- TiW (No. 11): r2SCAN density 11.9 g/cm³
- Pt2PbTe (No. 59): r2SCAN density 13.63 g/cm³, cohesive energy 4.38 eV/atom, states at Fermi level 0.455 per eV per atom
- TiNb2S4 (No. 12): r2SCAN density 4.87 g/cm³
- CoScCl (P-3m1): r2SCAN+rVV10 density 3.99 g/cm³, energy above competing phases 83 meV/atom, cohesive energy 4.70 eV/atom, states at Fermi level 0.15 per eV per atom